Computed values

crystal, symmetry, method, volume of the unit cell [Å³], number of atoms in the cell, volume per atom [Å³]
Hg2 S6 Se1 Te1 Zn6, No. 44, Stillinger-Weber (force field), 723.1, 32, 22.60